| Formula | Functional | Remark | Result | observed |
|---|---|---|---|---|
| orthorhombic InOF(101) covered by tetragonal V3B2(110) | r2SCAN+rVV10 with HSE06 band edges | this method failed a lab check: a barrier's change between two metals on one substrate | Schottky barrier height for electrons -0.541 eV; Schottky barrier height for holes 3.68 eV | - |
| hexagonal Al5C3N(0001) covered by tetragonal MoSi2(110) | r2SCAN+rVV10 with HSE06 band edges | this method failed a lab check: a barrier's change between two metals on one substrate | Schottky barrier height for electrons 0.71 eV; Schottky barrier height for holes 1.60 eV | - |
| trigonal CaMg2N2(0001) covered by cubic HfB12(111) | r2SCAN+rVV10 with HSE06 band edges | this method failed a lab check: a barrier's change between two metals on one substrate | Schottky barrier height for electrons 2.06 eV; Schottky barrier height for holes 1.25 eV | - |
| PtTe2/monolayer ZrSe2 | r2SCAN+rVV10 with HSE06 band edges | this method failed a lab check: a barrier's change between two contacts, against spectra | Schottky barrier height for electrons 0.226 eV; Schottky barrier height for holes 0.817 eV | - |
| BaGe/α-Ga2O3(0001) | r2SCAN with HSE06 band edges | this method failed its lab check | Schottky barrier height for electrons 0.13 eV; Schottky barrier height for holes 4.49 eV | - |
| YZn on GaN(10-10) | r2SCAN with HSE06 band edges | this method failed its lab check | Schottky barrier height for electrons 0.58 eV; Schottky barrier height for holes 2.57 eV | - |
| cubic NaF(100) covered by marcasite-type NiSb2(101) | r2SCAN+rVV10 with HSE06 band edges | this method failed a lab check: a barrier's change between two metals on one substrate | Schottky barrier height for electrons 4.67 eV; Schottky barrier height for holes 4.17 eV | - |
| I4/mmm WSi2(001) on C2/c Y2SiO5(10-1) | r2SCAN+rVV10 with HSE06 band edges | this method failed a lab check: a barrier's change between two metals on one substrate | Schottky barrier height for electrons 2.46 eV; Schottky barrier height for holes 4.10 eV | - |
| cubic AlP(110) covered by cubic TaC(100) | r2SCAN+rVV10 with HSE06 band edges | this method failed a lab check: a barrier's change between two metals on one substrate | Schottky barrier height for electrons 0.90 eV; Schottky barrier height for holes 1.36 eV | - |
| rhombohedral Al4C3(0001) covered by cubic SrMg(111) | r2SCAN+rVV10 with HSE06 band edges | this method failed a lab check: a barrier's change between two metals on one substrate | Schottky barrier height for electrons 0.74 eV; Schottky barrier height for holes 1.40 eV | - |
| film of Mg(0001) on LiF(110) | r2SCAN+rVV10 with HSE06 band edges | - | Schottky barrier height for electrons 4.68 eV | - |
| HfB2/β-Ga2O3(100) | r2SCAN with HSE06 band edges | this method failed its lab check | Schottky barrier height for electrons 0.14 eV; Schottky barrier height for holes 4.05 eV | - |
| HfGa2 on 4H-SiC(000-1) | r2SCAN with HSE06 band edges | this method failed its lab check | Schottky barrier height for electrons 1.54 eV; Schottky barrier height for holes 1.60 eV | - |
| film of Pd(001) on corundum-type Ga2O3(0001) | r2SCAN+rVV10 with HSE06 band edges | - | Schottky barrier height for electrons 2.17 eV | Pd on Ga2O3 (β): Schottky barrier for electrons 1.29 eV (single crystal, (010) face, 300 K, I-V) |
| tetragonal Ga2AsP(100) [zincblende (110)] covered by orthorhombic SrSn(111) | r2SCAN+rVV10 with HSE06 band edges | this method failed a lab check: a barrier's change between two metals on one substrate | Schottky barrier height for electrons 1.58 eV; Schottky barrier height for holes 0.18 eV | - |
| TaB2/GaN(10-10) | r2SCAN with HSE06 band edges | this method failed its lab check | Schottky barrier height for electrons 0.57 eV; Schottky barrier height for holes 2.58 eV | - |
| amorphous Nb0.8P0.2O2.5 on a 4H-SiC substrate | r2SCAN with hybrid band edges | a learned potential made the glass; this method failed a lab check: barrier for electrons | electron injection barrier 0.24 eV | - |
| Zr2Ga/GaAs(100) | r2SCAN with HSE06 band edges | this method failed its lab check | Schottky barrier height for electrons 0.59 eV; Schottky barrier height for holes 0.64 eV | - |
| hexagonal TlInS2(0001) covered by orthorhombic CrB(111) | r2SCAN+rVV10 with HSE06 band edges | this method failed a lab check: a barrier's change between two metals on one substrate | Schottky barrier height for electrons 0.0891 eV; Schottky barrier height for holes 0.694 eV | - |
| NbPt2/6H-SiC(0001) | r2SCAN with HSE06 band edges | this method failed its lab check | Schottky barrier height for electrons 1.34 eV; Schottky barrier height for holes 1.57 eV | - |
| trigonal CaO2H2(0001) covered by cubic YZn(110) | r2SCAN+rVV10 with HSE06 band edges | this method failed a lab check: a barrier's change between two metals on one substrate | Schottky barrier height for electrons 0.770 eV; Schottky barrier height for holes 5.37 eV | - |
| Ta2Ni/diamond(111) | r2SCAN with HSE06 band edges | this method failed its lab check | Schottky barrier height for electrons 3.91 eV; Schottky barrier height for holes 1.38 eV | - |
| hexagonal BN(0001) covered by orthorhombic BaAg2(011) | r2SCAN+rVV10 with HSE06 band edges | this method failed a lab check: a barrier's change between two metals on one substrate | Schottky barrier height for electrons 0.59 eV; Schottky barrier height for holes 4.93 eV | - |
| Pm-3m Ti3AlN(100) on P42/nmc HfO2(001) | r2SCAN+rVV10 with HSE06 band edges | this method failed a lab check: a barrier's change between two metals on one substrate | Schottky barrier height for electrons 1.20 eV; Schottky barrier height for holes 5.10 eV | - |